Computed values

| compound | symmetry | functional | result |
|---|---|---|---|
| Br1 Cl1 F8 Rb2 | Immm | r2SCAN | mean Bader basin volume (Rb) 25.8 Å³; mean Bader basin volume (Br) 19.4 Å³; mean Bader basin volume (Cl) 12.9 Å³; mean Bader basin volume (F) 15.0 Å³ |
| Ba1 H1 In1 Pb1 | P3m1 | r2SCAN+rVV10 | mean electron mass 0.04 electron masses |